Simulation summary

Q: What does PET-OMat-S (machine-learned potential) give for TlInS2-II (R-3m)?
A: The unit-cell volume (hexagonal axes, 12 atoms) is 298.5 Å³ and the volume per atom is 24.87 Å³.

Task: estimate the HSE result for WYbO₄ (No. 65).
Answer: unit-cell volume (12 atoms) 157.6 Å³

Task: estimate the DFT-LDA result for KMnSe2 (I-4m2).
Answer: unit-cell volume (Z = 2) 194.5 Å³ and volume per atom 24.31 Å³

Q: What does r2SCAN+rVV10 give for CaAs (P-62m)?
A: The unit-cell volume is 311.6 Å³ and the number of formula units Z is 6.

Q: What does r²SCAN give for Ga₄ZnFeSc (No. 123)?
A: The unit-cell volume (7 atoms) is 112.4 Å³.

Q: What does HSE give for wurtzite AlSb (P63mc)?
A: The unit-cell volume is 117.4 Å³ and the number of formula units Z is 2.

Task: estimate the GGA-PBE result for AlGaIn₂Se₆ (No. 146).
Answer: unit-cell volume (hexagonal axes) 724.0 Å³ and number of formula units Z 3

Task: estimate the optB88-vdW result for W4Se3STe4 (Pm).
Answer: unit-cell volume (12 atoms) 287.0 Å³ and volume per atom 23.92 Å³

Q: What does r2SCAN+rVV10 give for Na3BiSe3 (I-43m)?
A: The unit-cell volume (56 atoms) is 1676 Å³.

Q: What does PET-OMat-S (machine-learned potential) give for Co₈Ti (No. 139)?
A: The unit-cell volume is 203.1 Å³ and the number of atoms in the cell is 18.

Task: estimate the r2SCAN+rVV10 result for ReNbO₆ (No. 2).
Answer: unit-cell volume 197.8 Å³ and number of atoms in the cell 16

Task: estimate the GGA-PBEsol result for ε-bismuth(III) oxide.
Answer: unit-cell volume (20 atoms) 349.1 Å³ and volume per atom 17.45 Å³